r2SCAN+rVV10 gives Ce4Sb3 [I-43d] an energy above hull of 0.0 meV/atom, a cohesive energy of 4.90 eV/atom, a states at Fermi level of 0.45 per eV per atom, an unenhanced Sommerfeld coefficient of 7.42 mJ/(mol K²), a density of 7.00 g/cm³ and a formation energy with spin-orbit coupling of -1.212 eV/atom. Experiment gives Ce4Sb3 (I-43d) a Sommerfeld coefficient of 639.8 mJ/(mol K²) (Th3P4 type, high-temperature value, above magnetic transition, zero field).

r2SCAN+U gives Ag2NiF4 [Pbam] an isochoric heat capacity (50 K) of 47.6 J/(mol K), an isochoric heat capacity (100 K) of 92.4 J/(mol K), an isochoric heat capacity (200 K) of 140.0 J/(mol K), an isochoric heat capacity (298 K) of 156.8 J/(mol K), an isochoric heat capacity (600 K) of 169.4 J/(mol K) and an isochoric heat capacity (1000 K) of 172.9 J/(mol K).

PBEsol+DMFT gives V2SnWS8 [Pmm2] an electronic heat capacity coefficient γ of 39.98 mJ/(mol K²).

DFT-r2SCAN predicts that Nb4Mn5Al [P4/mmm] has an energy above hull of 104 meV/atom, a cohesive energy of 4.57 eV/atom, a states at Fermi level of 0.40 per eV per atom, an unenhanced Sommerfeld coefficient of 9.4 mJ/(mol K²) and a density of 7.65 g/cm³.